{"formula": "titanium sesquioxide", "sg": "Pbcn", "xc": "r2SCAN+U", "energy by which FM order is favored over the best competing order [meV per magnetic atom]": -17}